Calculated properties

crystal; symmetry; system; method; result
CaSn2Bi2; R-3m; -; r2SCAN+rVV10; "energy above hull (E_hull) 56 meV per atom; E_coh 3.18 eV per atom; DOS(EF) 0.07 per eV per atom; bare linear specific-heat coefficient γb 0.80 mJ/(mol K²); density 7.23 g/cm³; DFT+SOC formation energy -0.313 eV per atom"
Co₂Te; Cmcm, No. 63; -; PBEsol+DMFT; coefficient of the T-linear term in the electronic heat capacity 27.396 mJ/(mol K²)
MoBO₄; I4₁/amd, No. 141; -; r2SCAN+U, quasi-harmonic to first order, at constant pressure, with the electrons' part, if any; heat capacity at constant pressure at 300 K (r2SCAN+U) 89.4 J/(mol K)
TaZn2; Fd-3m; -; r2SCAN; "energy above hull (E_hull) 0.0 meV per atom; E_coh 3.79 eV per atom; DOS(EF) 0.38 per eV per atom; bare linear specific-heat coefficient γb 2.67 mJ/(mol K²); density 11.87 g/cm³; DFT+SOC formation energy -0.158 eV per atom"
Zn₅Ga₈Al; I-4, No. 82; -; r2SCAN; "energy above hull (E_hull) 89 meV per atom; E_coh 2.32 eV per atom; DOS(EF) 0.28 per eV per atom; bare linear specific-heat coefficient γb 9.2 mJ/(mol K²); density 6.26 g/cm³"
W₃Cr₂; P4/mmm, No. 123; -; r2SCAN; "energy above hull (E_hull) 143 meV per atom; E_coh 6.03 eV per atom; DOS(EF) 0.45 per eV per atom; bare linear specific-heat coefficient γb 5.30 mJ/(mol K²); density 15.39 g/cm³; DFT+SOC formation energy 0.151 eV per atom"
LaAu5Al2; Immm; -; r2SCAN; "energy above hull (E_hull) 52 meV per atom; E_coh 4.10 eV per atom; DOS(EF) 0.36 per eV per atom; bare linear specific-heat coefficient γb 6.88 mJ/(mol K²); density 12.24 g/cm³; DFT+SOC formation energy -0.589 eV per atom"
Mg₆CoO₈; Fm-3m, No. 225; -; r2SCAN+U; "CV at 50 K 9 J/(mol K); CV at 100 K 60 J/(mol K); CV at 200 K 194 J/(mol K); CV at 298 K 270 J/(mol K); CV at 600 K 344 J/(mol K); CV at 1000 K 363 J/(mol K)"
HfTi₆Sn₄(10-11) surface; R-3m, No. 166; thickness t = 4.8 Å; PBEsol+DMFT; coefficient of the T-linear term in the electronic heat capacity 20.92 mJ/(mol K²)
K₃VS₄ (potassium tetrathiovanadate(V)); Pnma, No. 62; -; r2SCAN+rVV10; "S_vib(50 K) 38.4 J/(mol K); S_vib(100 K) 106.4 J/(mol K); S_vib(200 K) 208.8 J/(mol K); S_vib(298 K) 278.4 J/(mol K); S_vib(600 K) 411.2 J/(mol K); S_vib(1000 K) 511.2 J/(mol K)"
RbEr(SeO₃)Cl₂; P2₁/c, No. 14; -; r2SCAN; "S_vib(50 K) 44.8 J/(mol K); S_vib(100 K) 106.4 J/(mol K); S_vib(200 K) 197.6 J/(mol K); S_vib(298 K) 261.6 J/(mol K); S_vib(600 K) 387.2 J/(mol K); S_vib(1000 K) 485.6 J/(mol K)"
MgNiF₅; P2₁/c, No. 14; -; r2SCAN+U; "CV at 50 K 19.6 J/(mol K); CV at 100 K 59.5 J/(mol K); CV at 200 K 114.8 J/(mol K); CV at 298 K 140.7 J/(mol K); CV at 600 K 164.5 J/(mol K); CV at 1000 K 170.8 J/(mol K)"